Computed values

* ilmenite nickel(II) titanate (10-14) surface, on: cation: r2SCAN (remark: with the H2O split) E_ads (H2O, metal/metalloid ion site) -1.29 eV, cation-site adsorption energy of CO relative to that of H2O 0.47 eV
* PbTi2O6 [Pbcn], (311) surface, on: cation: r2SCAN E_ads (H2O, metal/metalloid ion site) -1.49 eV, E_ads (NH3, metal/metalloid ion site) -1.53 eV, cation-site adsorption energy of H2O relative to that of NH3 0.03 eV